DFT results

At the r²SCAN level, CsHg2F8 [Immm, No. 71] shows a mean Bader atomic volume of cesium of 36.5 Å³, a mean Bader atomic volume of mercury of 16.0 Å³ and a mean Bader atomic volume of fluorine of 15.5 Å³.

According to r²SCAN, GdPtSbO6 [P312] has a ΔHf of -1.93 eV atom⁻¹.

According to HSE, K2Ni2TeO6 [C2/m, No. 12] has a theoretical minimum direct energy gap of 4.19 eV and a theoretical band gap with SOC of 4.19 eV.

According to r2SCAN+rVV10, C4H4N2NiO10V4 [Cmcm, No. 63] has a density of states effective mass for electrons of 5.0 mₑ, a Nc at 300 K of 2.8e+20 cm^-3, a splitting between the lowest CB and the next like-spin CB of 0.00 eV, an energy distance to the bottom of the conduction band of opposite spin of 0.18 eV, an effective mass (holes) of 4.5 mₑ and a mdh* of 7.0 mₑ.

At the r²SCAN level, TmZn5 [P6_3/mmc, No. 194] shows an average Bader charge of Tm of 1.54 e and an average Bader charge of Zn of -0.31 e.

At the r²SCAN level, Nb2CuSn [P4/mmm, No. 123] shows a number of 5p electrons per tin atom in filled states of 2.9 and a normalized first moment of the occupied Sn 5p projected density of states about EF of -3.69 eV.

At the r²SCAN level, Ba3NiO4 [R-3c, No. 167] ((0001) biaxial strain, ε = +0.5%) shows a net spin moment of 0.25 μ_B/atom.

According to r²SCAN, Zr3Mo [Immm] has a DOS within ~0.2 eV of EF of 0.948 states/eV per atom and an average vF of 3.837 10⁵ m/s.

At the HSE level, ordered Cd0.5Hg0.5O [P6_3/mmc, No. 194] shows a ΔHf of -0.70 eV atom⁻¹.

At the vdW-DF-cx level, CoPtTi2Si4 [Pm] (on the lattice of CoPtNi2Si4) shows a DOS within ~0.2 eV of EF of 0.613 states/eV per atom.

According to r²SCAN, Cr6AlSn [R-3] has a ρλ product along the least favorable axis of 35.7 ×10⁻¹⁶ Ω m².

According to r²SCAN, AgCd2GaS4 [Pmn21] has a principal component of the electric field gradient at the silver site of 2.47 ×10²¹ V/m², an Ag quadrupolar asymmetry parameter ηQ of 0.13, a principal component of the electric field gradient at the cadmium site of 1.67 ×10²¹ V/m², a Cd quadrupolar asymmetry parameter ηQ of 0.56, a principal component of the electric field gradient at the gallium site of 0.26 ×10²¹ V/m² and a Ga quadrupolar asymmetry parameter ηQ of 0.95.

At the GGA-PBEsol level, SrPdO3 [C2/m] (+2% biaxial strain in the (010) plane, other dimensions held) shows a lowest ω_opt(Γ) (< 0 if imaginary) of 18.04 cm-1, an average ε∞ of 5.879 and a n∞ (orientational average) of 2.425.

At the r²SCAN level, RuAsP [Pmn21] (at 600 K) shows a force from third-order IFCs as % of that from second-order IFCs at classical thermal displacements of 16, a percent 4-phonon contribution to τ⁻¹ of heat-carrying phonons of 5 and a percentage of lattice thermal conductivity from wave-like tunnelling of 1.

According to HSE, BeSc6Br10 [P-1, No. 2] has a theoretical minimum direct energy gap of 0.61 eV.

According to HSE06 with spin–orbit coupling, In3AsSe3 [Pmn21] has an electrical conductivity per relaxation time σ/τ of the undoped material at 600 K of 0.00028 ×10¹⁸ per Ω m s and an electrical conductivity per relaxation time σ/τ of the undoped material at 900 K of 0.013 ×10¹⁸ per Ω m s.